DFT results

With r²SCAN, we obtain for K2PtS2 (Immm) a calculated band gap of 1.49 eV.

Calculations on TlEuCl3 (Cmcm) with r2SCAN+rVV10 yield a calculated band gap of 0.48 eV.

Calculations on the (010) surface of YAlN2 (Pna21) (7.0 Å slab) with GGA-PBEsol yield a calculated band gap of 2.08 eV.

With HSE, we obtain for Ca5TaN5 (Pbcm) a calculated band gap of 2.51 eV.